Crystal, Space group, System, Method, Result
V2CO, R3m, -, PBEsol+DMFT, largest lasting moment of a d shell in the paramagnet 0.261 μB; largest instantaneous moment of a d shell 1.786 μB; mass enhancement of the quasiparticles 1.335
copper trifluoride, #12, biaxially strained by -2.4% in the (001) plane, PBEsol+DMFT, largest lasting moment of a d shell in the paramagnet 1.790 μB; largest instantaneous moment of a d shell 1.839 μB